BaAgSb in P63/mmc, O on Sb's site, in the growth that favours it most by r²SCAN+rVV10 with HSE06 band edges → formation energy at the VBM for charge state +1 3.44 eV, formation energy at the VBM for charge state 0 3.00 eV, formation energy at the VBM for charge state -1 3.01 eV, formation energy at the VBM for charge state -2 3.57 eV, formation energy at the VBM for charge state -3 4.38 eV
RbNaZn2P2 in P-3m1, Pm on Na's site, in the growth that favours it most by r²SCAN with HSE06 band edges (remark: further charges may be stable) → formation energy at the VBM for charge state +2 -0.46 eV
AsCdInS in R3m, #160, Tb_Cd defect, growth conditions giving the lowest defect formation energy by r²SCAN+rVV10 with HSE06 band edges → formation energy at the VBM for charge state +1 0.66 eV, formation energy at the VBM for charge state 0 1.57 eV
As4Ca3Ge2 in P21/c, #14, O_As defect, Wyckoff 4e, fractional coordinates (0.0, 0.56, 0.75), defect formation energy minimized over allowed chemical potentials by r²SCAN with HSE06 band edges → formation energy at the VBM for charge state +1 1.27 eV, formation energy at the VBM for charge state -1 2.36 eV
Ba4Ga2O7 in P21/c, #14, V_Ga defect, Wyckoff 4e, fractional coordinates (0.07, 0.07, 0.2), defect formation energy minimized over allowed chemical potentials by r²SCAN with HSE06 band edges → formation energy at the VBM for charge state -3 8.73 eV
Li5La5Si4N12 in P-4b2, La on Li's site, site 8i at 0.12 0.29 0.14, in the growth that favours it most by r²SCAN with HSE06 band edges (remark: further charges may be stable) → formation energy at the VBM for charge state +2 -3.20 eV
SrAl2O4 in P21, Si on Al's site, site 2a at 0.22 0.32 0.71, in the growth that favours it most by r²SCAN with HSE06 band edges (remark: further charges may be stable) → formation energy at the VBM for charge state +1 -3.83 eV, formation energy at the VBM for charge state -1 7.88 eV
Cu6TaNbSe8 in F-43m, interstitial H, in the growth that favours it most by r²SCAN with HSE06 band edges → formation energy at the VBM for charge state +1 1.13 eV, formation energy at the VBM for charge state 0 2.07 eV, formation energy at the VBM for charge state -1 3.53 eV
rhombohedral Al4C3 in R-3m, interstitial H, in the growth that favours it most by r²SCAN with HSE06 band edges → formation energy at the VBM for charge state +1 0.28 eV, formation energy at the VBM for charge state -1 3.17 eV
cubic strontium titanium oxide in Pm-3m, #221, F_O defect, growth conditions giving the lowest defect formation energy by r²SCAN with HSE06 band edges (remark: further charges may be stable; The perfect crystal gains by a distortion that a defect or a carrier set off in another calculation, so it is probably unstable at 0 K, and these numbers are for the undistorted form) → formation energy at the VBM for charge state +1 -3.22 eV, formation energy at the VBM for charge state 0 0.12 eV
beta-trisilicon tetranitride, Na_Si defect, growth conditions giving the lowest defect formation energy by r²SCAN with HSE06 band edges → formation energy at the VBM for charge state +3 6.32 eV, formation energy at the VBM for charge state +2 7.64 eV, formation energy at the VBM for charge state 0 8.52 eV, formation energy at the VBM for charge state -1 9.79 eV, formation energy at the VBM for charge state -2 11.64 eV, formation energy at the VBM for charge state -3 14.25 eV
CuInMg2S4 in I-42m, #121, Zn_In defect, growth conditions giving the lowest defect formation energy by r²SCAN with HSE06 band edges (remark: further charges may be stable) → formation energy at the VBM for charge state 0 1.00 eV, formation energy at the VBM for charge state -1 1.66 eV
BaZnP2O7 in P-1, Li on Zn's site, in the growth that favours it most by r²SCAN with HSE06 band edges (remark: further charges may be stable) → formation energy at the VBM for charge state 0 0.98 eV, formation energy at the VBM for charge state -1 2.68 eV
strontium thioaluminate (SrAl2S4) in Fddd, #70, La_Sr defect, Wyckoff position 8a at (0.12, 0.12, 0.12), chemical potentials most favourable to the defect by r²SCAN with HSE06 band edges (remark: further charges may be stable) → formation energy at the VBM for charge state +1 -2.85 eV
Ag4K2S3 in C2/m, #12, V_Ag defect, Wyckoff 4i, x = 0.49, y = 0, z = 0.62, growth conditions giving the defect its lowest formation energy by r²SCAN with HSE06 band edges → formation energy at the VBM for charge state 0 0.37 eV, formation energy at the VBM for charge state -1 0.40 eV
AgCu2AsS4 in I-42m, Ag vacancy, in the growth that favours it most by r²SCAN with HSE06 band edges → formation energy at the VBM for charge state 0 0.70 eV, formation energy at the VBM for charge state -1 0.74 eV
AsMgPSn in I212121, #24, V_Mg defect, growth conditions giving the lowest defect formation energy by r²SCAN+rVV10 with HSE06 band edges → formation energy at the VBM for charge state +3 2.00 eV, formation energy at the VBM for charge state +2 1.39 eV, formation energy at the VBM for charge state +1 1.80 eV, formation energy at the VBM for charge state 0 2.45 eV, formation energy at the VBM for charge state -1 3.51 eV, formation energy at the VBM for charge state -2 4.10 eV
Al2Ca3P4 in C2/c, #15, Ca_Al defect, growth conditions giving the lowest defect formation energy by r²SCAN with HSE06 band edges (remark: further charges may be stable) → formation energy at the VBM for charge state +1 2.76 eV, formation energy at the VBM for charge state 0 2.12 eV, formation energy at the VBM for charge state -1 2.27 eV
B2Ca2O7Si in P-421m, #113, V_B defect, growth conditions giving the lowest defect formation energy by r²SCAN with HSE06 band edges (remark: further charges may be stable) → formation energy at the VBM for charge state +3 2.37 eV, formation energy at the VBM for charge state +2 2.26 eV, formation energy at the VBM for charge state +1 2.44 eV, formation energy at the VBM for charge state 0 4.09 eV, formation energy at the VBM for charge state -1 6.17 eV, formation energy at the VBM for charge state -2 9.40 eV
CsPo2Sb in P21/c, #14, Mg_Sb defect, growth conditions giving the lowest defect formation energy by r²SCAN+rVV10 with HSE06 band edges → formation energy at the VBM for charge state +1 0.38 eV, formation energy at the VBM for charge state -1 1.10 eV
SrCu2GeSe4 in Ama2, Cu on Ge's site, in the growth that favours it most by r²SCAN with HSE06 band edges → formation energy at the VBM for charge state -2 3.36 eV, formation energy at the VBM for charge state -3 5.01 eV
La3O6Y in Ia-3, #206, La_Y defect, growth conditions giving the lowest defect formation energy by r²SCAN with HSE06 band edges (remark: Its formation energy is below zero at every Fermi level, so either the crystal takes up this defect in bulk, or a competing phase that would limit it isn't listed) → formation energy at the VBM for charge state 0 -0.21 eV
Cu2S2Se2SiZn in C2, #5, F_S defect, growth conditions giving the lowest defect formation energy by r²SCAN with HSE06 band edges → formation energy at the VBM for charge state +1 0.80 eV, formation energy at the VBM for charge state -1 3.70 eV
CuS3ScSr in Cmcm, #63, V_Sc defect, growth conditions giving the lowest defect formation energy by r²SCAN with HSE06 band edges → formation energy at the VBM for charge state -3 3.81 eV
Mg2SeS in P3m1, Cl on S's site, in the growth that favours it most by r²SCAN with HSE06 band edges (remark: further charges may be stable) → formation energy at the VBM for charge state +1 -2.14 eV, formation energy at the VBM for charge state -1 5.72 eV
AsBePSi in Cc, #9, C_As defect, growth conditions giving the lowest defect formation energy by r²SCAN with HSE06 band edges → formation energy at the VBM for charge state 0 2.52 eV, formation energy at the VBM for charge state -1 2.57 eV
ordered Ga0.5Al0.5Sb in R3m, #160, Sb_i defect, growth conditions giving the lowest defect formation energy by r²SCAN+rVV10 with HSE06 band edges → formation energy at the VBM for charge state +1 2.97 eV, formation energy at the VBM for charge state 0 3.51 eV, formation energy at the VBM for charge state -1 4.11 eV, formation energy at the VBM for charge state -2 5.88 eV, formation energy at the VBM for charge state -3 6.80 eV
Al4GeO8 in C2/m, #12, Al_i defect, growth conditions giving the lowest defect formation energy by r²SCAN with HSE06 band edges → formation energy at the VBM for charge state +3 -4.82 eV
NaPrTe2 in Fd-3m, Mg on Pr's site, in the growth that favours it most by r²SCAN+rVV10 with HSE06 band edges (remark: further charges may be stable) → formation energy at the VBM for charge state +1 1.03 eV, formation energy at the VBM for charge state 0 1.03 eV, formation energy at the VBM for charge state -1 1.25 eV
O20Sn7Ti3 in Cmmm, #65, Cl_O defect, 8o site at fractional coordinates 0.2, 0, 0.3, growth conditions minimizing the defect's formation energy by r²SCAN with HSE06 band edges (remark: further charges may be stable) → formation energy at the VBM for charge state 0 2.97 eV
Mg2S4SeZn3 in I-4m2, #119, N_Se defect, growth conditions giving the lowest defect formation energy by r²SCAN with HSE06 band edges (remark: further charges may be stable) → formation energy at the VBM for charge state +1 3.13 eV, formation energy at the VBM for charge state 0 2.17 eV, formation energy at the VBM for charge state -1 3.22 eV
AuO3Sb in C2/m, #12, C_O defect, 8j, frac. coords. 0.13 0.19 0.33, atomic μ fixed by the host's decomposition phases by r²SCAN with HSE06 band edges (remark: further charges may be stable; The perfect crystal gains by a distortion that a defect or a carrier set off in another calculation, so it is probably unstable at 0 K, and these numbers are for the undistorted form) → formation energy at the VBM for charge state 0 8.71 eV, formation energy at the VBM for charge state -1 8.87 eV